With HSE06, we obtain for Mg2TiAu3 (P4/mmm) (remark: other calculations of this phase find no net moment) a magnetic moment per formula unit of 1.17 μB.

With PBE, we obtain for LiFeCl4 (Cmmm) (remark: not the ground state) a magnetic moment per formula unit of 4.96 μB.

With HSE06, we obtain for YbCuW2O8 (P2/c) a magnetic moment per formula unit of 0.00 μB.

Calculations on Ag$_{2}$Cr$_{2}$SiS$_{6}$ (C2/m, no. 12) with r²SCAN (remark: not the ground state) yield a magnetic moment per formula unit of 6.00 μB.

With r²SCAN, we obtain for RbLaTiO$_{4}$ (P4/nmm, no. 129) a magnetic moment per formula unit of 0.00 μB.

With r²SCAN, we obtain for Fe2Pd6Cu (Fmmm) a magnetic moment per formula unit of 8.63 μB.

With PBEsol, we obtain for CuAgMnSiTe4 (I-4) (remark: another spin order may be lower) a magnetic moment per formula unit of 4.92 μB.

Calculations on ScOF (I4/mmm) with HSE06 yield a magnetic moment per formula unit of 0.00 μB.

With r²SCAN+rVV10, we obtain for HfMoO4 (Cmmm) a magnetic moment per formula unit of 2.00 μB.

With r²SCAN, we obtain for Sr$_{4}$FeRh$_{2}$O$_{9}$ (P321, no. 150) (remark: the magnetic order is undecided) a magnetic moment per formula unit of 0.00 μB.

With r²SCAN, we obtain for α-AlF3 (R-3c) a magnetic moment per formula unit of 0.00 μB.

Calculations on Ca$_{2}$MgAgCd$_{2}$As$_{4}$ (C2/m, no. 12) with r²SCAN yield a magnetic moment per formula unit of 0.00 μB.

With r²SCAN, we obtain for Ti$_{2}$WZn (Fm$\bar{3}$m, no. 225) a magnetic moment per formula unit of 0.00 μB.

With r²SCAN+U, we obtain for HfWO$_{4}$ (I4$_{1}$/amd, no. 141) a magnetic moment per formula unit of 2.00 μB.

Calculations on K$_{3}$Au$_{3}$Sb$_{2}$ (R$\bar{3}$m, no. 166) with HSEsol yield a magnetic moment per formula unit of 0.00 μB.

With r²SCAN, we obtain for CsKNi(CN)$_{4}$ (C2/c, no. 15) a magnetic moment per formula unit of 0.00 μB.

With HSE06, we obtain for NbMn$_{4}$Co (F$\bar{4}$3m, no. 216) (remark: doubtful: the cell isn't fully relaxed; another spin order may be lower) a magnetic moment per formula unit of 15.12 μB.

Calculations on Ni$_{2}$AuZn (P4/mmm, no. 123) with WC yield a magnetic moment per formula unit of 0.52 μB.

Calculations on Y2PS (R-3m) with r²SCAN yield a magnetic moment per formula unit of 0.00 μB.

With r²SCAN+rVV10, we obtain for Mn$_{2}$PN$_{3}$ (P3$_{1}$, no. 144) a magnetic moment per formula unit of 10.00 μB.

Calculations on Cu$_{2}$HgAl$_{2}$Te$_{5}$ (C222$_{1}$, no. 20) with r²SCAN+rVV10 yield a magnetic moment per formula unit of 0.00 μB.

Calculations on ZnCoC$_{4}$N$_{4}$Se$_{4}$ (I$\bar{4}$, no. 82) with LDA (remark: another spin order may be lower) yield a magnetic moment per formula unit of 3.00 μB.

Calculations on SnP (I4mm, no. 107) with r²SCAN yield a magnetic moment per formula unit of 0.00 μB.

With r²SCAN, we obtain for Sr$_{2}$Ni$_{2}$GeP (Aem2, no. 39) a magnetic moment per formula unit of 0.00 μB.